DFT results

DFT-r2SCAN gives Zr4CuZn (P4/mmm) a unit-cell volume of 119.0 Å³, a number of atoms in the cell of 6 and a volume per atom of 19.83 Å³. rev-vdW-DF2 predicts that Sc2Se3 (Pnma) has a unit-cell volume (Z = 4) of 418.8 Å³ and a volume per atom of 20.94 Å³. DFT-PBEsol predicts that Zr2FeBiTe2 (P-4m2) has a unit-cell volume (6 atoms) of 133.0 Å³ and a volume per atom of 22.17 Å³. DFT-HSE06 predicts that InSbO4 (P21/c) has a unit-cell volume of 145.8 Å³ and a number of atoms in the cell of 12. DFT-PBEsol gives AgAlGeO4 (C2) a unit-cell volume (Z = 6) of 594.7 Å³ and a volume per atom of 14.16 Å³. r2SCAN+rVV10 predicts that Tl2IBr (Pmma) has a unit-cell volume of 284.9 Å³, a number of formula units Z of 2 and a volume per atom of 35.61 Å³. DFT-r2SCAN predicts that LiCu2PSe4 (I-42m) has a unit-cell volume of 339.7 Å³ and a number of formula units Z of 2. r2SCAN+D3(BJ) gives Cs2RbKH4 (Cmmm) a unit-cell volume (16 atoms) of 455.0 Å³ and a volume per atom of 28.43 Å³. AM05 gives Mg3Sc4Al (P4/mmm) a unit-cell volume of 173.9 Å³ and a number of formula units Z of 1. AM05 gives defect chalcopyrite ZnGa2S4 a unit-cell volume of 290.7 Å³, a number of formula units Z of 2 and a volume per atom of 20.77 Å³. DFT-r2SCAN gives In2Ta3S6 (Amm2) a unit-cell volume (22 atoms) of 468.4 Å³. DFT-r2SCAN gives YMgSi2O5N (C2) a unit-cell volume (Z = 4) of 434.4 Å³ and a volume per atom of 10.86 Å³. DFT-HSE06 gives Li2Ti3Pt2AuAl3 (Imm2) a unit-cell volume (Z = 2) of 337.5 Å³. r2SCAN+D3(BJ) predicts that zinc blende CdSe (F-43m) has a unit-cell volume (8 atoms) of 226.6 Å³ and a volume per atom of 28.33 Å³. DFT-r2SCAN predicts that SmIr2P2 (P4/nmm) has a unit-cell volume of 163.4 Å³ and a number of formula units Z of 2. HISS gives LaYAg2Te4 (P21) a unit-cell volume (Z = 2) of 507.7 Å³. DFT-PBEsol predicts that TiGeO4 (Pnc2) has a unit-cell volume of 116.6 Å³ and a number of formula units Z of 2. optPBE-vdW gives SrLaAg2Bi2 (P-3m1) a unit-cell volume (Z = 1) of 179.8 Å³ and a volume per atom of 29.97 Å³. PET-OMAD-S (machine-learned potential) predicts that YScAlN3 (I4mm) has a unit-cell volume of 139.6 Å³ and a number of formula units Z of 2. DFT-PBEsol predicts that AlCu (P-6m2) has a unit-cell volume of 26.51 Å³ and a number of formula units Z of 1. MACE-MPA-0 (machine-learned potential) predicts that hexagonal CuS has a unit-cell volume of 205.6 Å³ and a number of atoms in the cell of 12. SevenNet-l3i5 (machine-learned potential) gives CdCu3O4 (Pm-3n) a unit-cell volume (Z = 2) of 175.7 Å³. MEAM (force field) predicts that Fe2Al (I4/mmm) has a unit-cell volume (Z = 2) of 72.07 Å³. DFT-HSE06 predicts that cubic CaZrF6 (Fm-3m) has a unit-cell volume (Z = 4) of 624.4 Å³. r2SCAN+rVV10 gives Li2PbThBr8 (P-1) a unit-cell volume of 388.0 Å³ and a number of atoms in the cell of 12. DFT-r2SCAN gives Ba2VMoO6 (Fm-3m) a unit-cell volume of 518.0 Å³ and a number of atoms in the cell of 40. DFT (LDA) predicts that Ru5Ir (P-62m) has a unit-cell volume (6 atoms) of 78.83 Å³. PBE+D3(BJ) predicts that WVS3Se (P3m1) has a unit-cell volume (Z = 2) of 210.7 Å³. MACE-MPA-0 (machine-learned potential) predicts that YCrO3 (Pnma) (remark: not the ground state) has a unit-cell volume of 229.3 Å³ and a number of formula units Z of 4. DFT-PBEsol gives Cs3Bi (Fm-3m) a unit-cell volume (Z = 4) of 776.0 Å³. DFT-r2SCAN predicts that Ca2VO4F (P21/c) has a unit-cell volume (Z = 4) of 451.5 Å³ and a volume per atom of 14.11 Å³. DFT-r2SCAN predicts that In2GaAlAsSb3 (Cm) has a unit-cell volume of 484.5 Å³ and a number of formula units Z of 2.